First-principles data

Crystal	Space group	Method	Remark	Result
RaCd30S31	#148	r2SCANh	-	unit cell volume (hexagonal axes, Z = 3) 3837 Å³
Cd6ZnSe7	#160	Stillinger-Weber (force field)	-	unit cell volume (hexagonal axes, Z = 3) 1129 Å³
CrAg2	#139	PET-OMat-S (machine-learned potential)	-	conventional cell volume (Z = 2) 103.6 Å³
MoZr2C3	#156	PBEsol	-	unit cell volume (Z = 1) 88.51 Å³
TiCuAl5	#8	SevenNet-0 (machine-learned potential)	-	cell volume 220.3 Å³; number of formula units Z 2; volume per atom 15.74 Å³
NbVPt2	#123	PBEsol	-	unit cell volume (Z = 3) 177.3 Å³
VP	#109	PBEsol	-	conventional cell volume (Z = 4) 102.9 Å³
La3BiO6	#15	HSE06	-	cell volume (Z = 8) 1529 Å³
C10H14N2O6	#5	r2SCAN+rVV10	-	volume of the unit cell 1061 Å³; number of formula units Z 4; volume per atom 8.290 Å³
Be3HgTe4	#215	GFN1-xTB (tight binding)	-	conventional cell volume (Z = 1) 190.7 Å³
Au2Al	#36	HSE06	doubtful: it relaxed to a cell whose proportions differ from the given one's by over 8%	cell volume V 204.7 Å³; number of atoms in the cell 12; volume per atom 17.06 Å³
YCuOSe	#129	r²SCAN	-	volume of the unit cell (Z = 2) 131.1 Å³
Zn2Pd3PtSi4	#5	r2SCAN+SOC	-	volume of the conventional unit cell 319.9 Å³; number of formula units Z 2
CuAu-ordered InGaSb2	P-4m2	optB88-vdW	-	volume of the unit cell 134.0 Å³; number of atoms in the cell 4; volume per atom 33.50 Å³
MoCo3SiGe3	#1	r²SCAN	-	cell volume (8 atoms) 102.7 Å³; volume per atom 12.84 Å³
CoPd	Cmcm	r²SCAN	-	unit cell volume 105.0 Å³; number of formula units Z 4; volume per atom 13.12 Å³
TiW2Re4	#107	r²SCAN	-	unit cell volume 213.5 Å³; number of atoms in the cell 14
Cu3Au-type Pd3Sn	-	PBE	-	cell volume V 67.28 Å³; number of formula units Z 1; volume per atom 16.82 Å³
NaY2Se3	#194	r²SCAN	-	unit cell volume (12 atoms) 302.6 Å³
SrPbZrTiO6	#25	PBEsol	-	unit cell volume (10 atoms) 133.3 Å³; volume per atom 13.33 Å³
K2ZnCdO3	#4	MACE-MPA-0 (machine-learned potential)	-	unit-cell volume 244.3 Å³; number of atoms in the cell 14; volume per atom 17.45 Å³
In2AsSb	#166	PET-OMAD-S (machine-learned potential)	-	cell volume V (hexagonal axes) 299.6 Å³; number of formula units Z 3; volume per atom 24.97 Å³
MgCdZn2Te4	#156	r2SCAN+D3(BJ)	-	conventional cell volume 247.4 Å³; number of formula units Z 1
Hf2Nb3AlN6	#38	HSE06	-	unit cell volume 254.2 Å³; number of formula units Z 2